First-principles data

Calculations on FeIr2Rh (I4/mmm, tetragonal) with r2SCAN meta-GGA yield an average interband contribution to Im(ε) in the 800–2500 nm range of 81.

With r2SCAN meta-GGA, we obtain for B4CoFe2La2Pt (C222, orthorhombic) (+0.75% uniaxial deformation along [001]) a V/N of 14 Å^3/atom.

Calculations on YNiAu (C2/m) with r2SCAN meta-GGA yield a bare plasma frequency ω_pl of 3.80 eV, a Fermi-surface rms average of v_F of 3.85 ×10⁵ m/s, a ρ·λ of 14.2 ×10⁻¹⁶ Ω m², a lowest Drude plasma frequency of 2.77 eV, a largest principal value of ω_p of 4.41 eV and a ρλ product along the best axis of 10.6 ×10⁻¹⁶ Ω m².

With GGA-PBEsol, we obtain for Al2CS (I-42d, tetragonal) a formation energy from the elements of -0.6 eV/atom.

With r2SCAN meta-GGA, we obtain for MoNb5Sb2 (P-4m2, tetragonal) an average Bader volume per Nb atom of 16.2 Å³, an average Bader volume per Mo atom of 18.4 Å³ and an average Bader volume per Sb atom of 22.4 Å³.

With r2SCAN+rVV10 with HSE06 band edges, we obtain for the monoclinic ZrMo2O8(001)/cubic Si(100) heterointerface a valence band step from the substrate to the film of -3.54 eV and a conduction band step from the substrate to the film of -0.328 eV.

Calculations on Br5FeRb3 (Ibam, orthorhombic) with HSE06 hybrid DFT yield a theoretical E_gap of 3.6 eV.

With r2SCAN meta-GGA, we obtain for CuNd3S7Sn (P63, hexagonal) a C11 of 112 GPa, a C12 of 36.2 GPa, a C13 of 50.4 GPa, a C33 of 52.5 GPa and a C44 of 33.4 GPa.

With r2SCAN+rVV10, we obtain for C18H20MnN4O6S2 (P-1, triclinic) a C11 of 27.9 GPa, a C12 of 20.9 GPa, a C13 of 19.6 GPa, a C22 of 67.9 GPa, a C23 of 31.6 GPa and a C33 of 26.6 GPa.

Calculations on O2SrV (R-3m, rhombohedral) (in the CaVO2 lattice) with r2SCAN meta-GGA yield a theoretical E_gap of 0.0 eV.

Calculations on chalcopyrite As2GeZn (I-42d, tetragonal) (temperature: 300) with HSE06 hybrid DFT yield a largest eigenvalue of the κ_l tensor at 300 K (HSE06 + BTE) of 20.01 W/m·K, a κ_L,avg (300 K, isotopically pure, BTE, HSE06) of 19.90 W/m·K, a τ_4ph⁻¹/τ_tot⁻¹ for heat-carrying phonons at T = 300 K (HSE06, Boltzmann equation) of 8.3 %, a MFP below which phonons contribute 50% of κ_lat at 300 K (HSE06, BTE) of 232.1 nm, a lattice thermal conductivity along the a axis at 300 K from the Boltzmann transport equation with HSE06 of 19.02 W/m·K and a lattice thermal conductivity along the b axis at 300 K from the Boltzmann transport equation with HSE06 of 19.02 W/m·K. In the lab, it shows a thermal conductivity of 0.11 W/(cm K) (300 K).

Calculations on InAlO3 (R3c) (-3% biaxial strain in the (10-10) plane) with mTASK yield a theoretical E_gap of 4.2 eV.

Calculations on electrons in AuInSe2 (I-42m) with r2SCAN+SOC yield a Seebeck coefficient at 900 K and a carrier concentration of 1e+18 cm⁻³ of -594 μV/K, a Seebeck coefficient at 900 K and a carrier concentration of 1e+19 cm⁻³ of -399 μV/K, a Seebeck coefficient at 900 K and a carrier concentration of 1e+20 cm⁻³ of -225 μV/K and a Seebeck coefficient at 900 K and a carrier concentration of 1e+21 cm⁻³ of -93 μV/K.

With r2SCAN meta-GGA, we obtain for Cs3InP2 (Ibam, orthorhombic) (remark: doubtful) a mean clamped-ion dielectric constant of 6.225 and a direction-averaged n(0) of 2.495.

Calculations on MnTaO4 (C2/m) with r2SCAN+SOC yield an orbital moment μ_L of Mn for b-axis magnetisation of -0.025 μ_B.

With MACE-MPA-0 (machine-learned potential), we obtain for Mn3Nb2V (I4/mmm, tetragonal) a shear modulus (VRH average) of 77.20 GPa, a VRH-averaged elastic modulus E of 209.0 GPa, an elastic modulus C11 of 333.2 GPa, an elastic modulus C12 of 213.8 GPa, an elastic modulus C13 of 164.8 GPa and an elastic modulus C33 of 388.9 GPa.

Calculations on Pt2RhRu (P4mm, tetragonal) with r2SCAN meta-GGA yield an unscreened Drude plasma energy of 6.97 eV, a lowest principal unscreened plasma frequency of 5.55 eV, a quasi-static Q_LSPR (−ε_1/ε_2) at 633 nm of 1.0, a fraction of incident sunlight absorbed by an opaque specimen of 18 %, a daylight transmittance of a 10 nm film of 11 % and a bandwidth of hyperbolic dispersion of 0.00 eV.

Calculations on LaO3Tl (Pnma, orthorhombic) with r2SCAN meta-GGA yield a V/N of 15 Å^3/atom.

Calculations on La6Pt5Au (C2/m) with r2SCAN meta-GGA yield a R at λ = 450 nm of 22 %, a R at λ = 550 nm of 88 %, a R at λ = 633 nm of 78 % and a R at λ = 650 nm of 76 %.

With r2SCAN meta-GGA, we obtain for Pt3RuSc2Si4 (P-4m2, tetragonal) a Fermi-level DOS including spin-orbit effects of 0.33 per eV per atom and an atomization energy per atom with SOC of 5.83 eV/atom.

With r2SCAN meta-GGA, we obtain for a (116)-oriented surface of Co2PbPd5SSe (I4mm, tetragonal) a surface energy per unit area of 0.8 J/m².

Calculations on YZn9Al2 (I41/amd) with r2SCAN meta-GGA yield a formation energy from the elements of -0.2 eV/atom.

Calculations on Cl2HSc (P63/mmc, hexagonal) with r2SCAN+rVV10 yield an abs(C_Q) for H of 0.043 MHz, a highest nuclear quadrupole resonance frequency of hydrogen of 0.032 MHz, a chlorine electric field gradient (V_zz) of 1.65 ×10²¹ V/m², a quadrupole asymmetry parameter for chlorine of 0.00, an abs(C_Q) for Cl of 3.26 MHz and a highest nuclear quadrupole resonance frequency of chlorine of 1.63 MHz.

Calculations on F7LiMn2 (C2/c, monoclinic) with r2SCAN+U yield a ρ of 3.63 g cm⁻³ and an energy above the convex hull of competing phases of 13 meV atom⁻¹.